When orthorhombic Ca₂Ge (at the r2SCAN geometry) is calculated with r2SCAN0, the computed band gap is 1.51 eV. We ran HISS on MnFe₂Ni (space group R3̄m) and found that its computed band gap is 0.00 eV. We ran HSE06 hybrid DFT on CsRbTlCl3 (space group P21/m) and found that its computed band gap is 4.36 eV. We ran HSE06 hybrid DFT on CrAsSe₄ (space group C2/m) (parallel spins) and found that its computed band gap is 0.00 eV. We ran r2SCAN meta-GGA on CsY₅S₈ (space group C2/m) and found that its computed band gap is 2.61 eV. We ran DFT (PBEsol) on Mn₂Ga₅ (space group P4/mbm) (ε_biax = -3% in the (001) plane) and found that its computed band gap is 0.00 eV. We ran r2SCAN meta-GGA on Mg₃IrIn₃Ge₂ (space group P6̄2m) and found that its computed band gap is 0.00 eV. We ran r2SCAN meta-GGA on Sc₄Rh₂Pt (space group R3̄m) and found that its computed band gap is 0.00 eV. We ran HSE06 hybrid DFT on Cu₄O₃ (space group I4₁/amd) and found that its computed band gap is 2.49 eV. Experimentally, Cu4O3 (paramelaconite, I41/amd) has an optical gap of 1.75 eV (298 K, approximate, sputtered film, direct allowed transition assumed, Tauc plot). We ran DFT-LDA on C6H4ClNO (space group P21) (at 1.5 GPa) and found that its computed band gap is 0.73 eV. We ran DD-r2SCANH with spin-orbit coupling on MgHfSe₃ (space group R3̄) and found that its computed band gap is 2.12 eV. When NiPtO₄ (space group P3̄m1) (superlattice, 1/1 stacking) is calculated with HSE06 hybrid DFT, the computed band gap is 1.51 eV.